Task: estimate the DFT (r2SCAN) result for monoclinic Ag₅O₄Te (No. 12).
Answer: elastic stiffness constant C46 -1.3 GPa

Q: What does DFT (r2SCAN) give for orthorhombic Mg₄NiY (No. 51)?
A: The elastic stiffness constant C11 is 68.8 GPa, the elastic stiffness constant C12 is 50.5 GPa, the elastic stiffness constant C13 is 33.0 GPa, the elastic stiffness constant C22 is 67.2 GPa, the elastic stiffness constant C23 is 38.1 GPa and the elastic stiffness constant C33 is 92.5 GPa.

Q: What does r2SCAN+rVV10 give for monoclinic Bi₃La₄N₂ (No. 12)?
A: The elastic stiffness constant C46 is 12.3 GPa.

Task: estimate the r2SCAN+rVV10 result for monoclinic PdS₂ (No. 12).
Answer: elastic stiffness constant C44 57.4 GPa, elastic stiffness constant C55 16.8 GPa, elastic stiffness constant C66 2.8 GPa, elastic stiffness constant C15 1.0 GPa, elastic stiffness constant C25 -5.1 GPa and elastic stiffness constant C35 -3.2 GPa

Q: What does DFT (r2SCAN) give for orthorhombic Pt₅V (No. 65)?
A: The elastic stiffness constant C44 is 98.2 GPa, the elastic stiffness constant C55 is 134 GPa and the elastic stiffness constant C66 is 117 GPa.

Task: estimate the DFT (r2SCAN) result for orthorhombic Fe₂Pd₃Rh (No. 65).
Answer: elastic stiffness constant C44 106 GPa, elastic stiffness constant C55 105 GPa and elastic stiffness constant C66 92.4 GPa

Q: What does DFT (r2SCAN) give for orthorhombic Cu₄Gd₃Sn₄ (No. 71)?
A: The elastic stiffness constant C44 is 47.3 GPa, the elastic stiffness constant C55 is 51.9 GPa and the elastic stiffness constant C66 is 64.2 GPa.

Task: estimate the DFT (r2SCAN) result for NiPdBi2 (P-3m1).
Answer: elastic stiffness constant C11 134 GPa, elastic stiffness constant C12 79.2 GPa, elastic stiffness constant C13 86.2 GPa, elastic stiffness constant C33 131 GPa, elastic stiffness constant C44 45.4 GPa and elastic stiffness constant C14 8.8 GPa

Q: What does DFT (r2SCAN) give for monoclinic AlFO₃Te (No. 14)?
A: The elastic stiffness constant C46 is 4.7 GPa.

Task: estimate the DFT (r2SCAN) result for orthorhombic CuPtY₂ (No. 31).
Answer: elastic stiffness constant C11 134 GPa, elastic stiffness constant C12 75.6 GPa, elastic stiffness constant C13 81.9 GPa, elastic stiffness constant C22 118 GPa, elastic stiffness constant C23 68.4 GPa and elastic stiffness constant C33 132 GPa

Q: What does r2SCAN+rVV10 give for triclinic C₁₆H₁₀Cu₃N₇S₃ (No. 1)?
A: The elastic stiffness constant C24 is -6.2 GPa, the elastic stiffness constant C25 is 0.2 GPa, the elastic stiffness constant C26 is -1.9 GPa, the elastic stiffness constant C34 is -5.5 GPa, the elastic stiffness constant C35 is -3.0 GPa and the elastic stiffness constant C36 is -1.7 GPa.

Q: What does DFT (r2SCAN) give for monoclinic NOP (No. 9)?
A: The elastic stiffness constant C44 is 68.6 GPa, the elastic stiffness constant C55 is 60.4 GPa, the elastic stiffness constant C66 is 87.6 GPa, the elastic stiffness constant C15 is 2.4 GPa, the elastic stiffness constant C25 is -2.0 GPa and the elastic stiffness constant C35 is 2.5 GPa.

Task: estimate the DFT (r2SCAN) result for orthorhombic PSZr (No. 71).
Answer: elastic stiffness constant C44 70.5 GPa, elastic stiffness constant C55 79.6 GPa and elastic stiffness constant C66 63.8 GPa

Q: What does DFT (r2SCAN) give for tetragonal Ag₂MgS₄Sn (No. 111)?
A: The elastic stiffness constant C11 is 67.8 GPa, the elastic stiffness constant C12 is 52.4 GPa, the elastic stiffness constant C13 is 50.4 GPa, the elastic stiffness constant C33 is 72.8 GPa, the elastic stiffness constant C44 is 20.6 GPa and the elastic stiffness constant C66 is 24.4 GPa.

Q: What does r2SCAN+U give for monoclinic CrF₆GeMn (No. 9)?
A: The elastic stiffness constant C44 is 10.2 GPa, the elastic stiffness constant C55 is 10.2 GPa, the elastic stiffness constant C66 is 12.4 GPa, the elastic stiffness constant C15 is -2.5 GPa, the elastic stiffness constant C25 is 3.9 GPa and the elastic stiffness constant C35 is -0.3 GPa.

Q: What does r2SCAN+U give for orthorhombic CoCuGaO₄ (No. 74)?
A: The elastic stiffness constant C11 is 298 GPa, the elastic stiffness constant C12 is 106 GPa, the elastic stiffness constant C13 is 158 GPa, the elastic stiffness constant C22 is 318 GPa, the elastic stiffness constant C23 is 154 GPa and the elastic stiffness constant C33 is 264 GPa.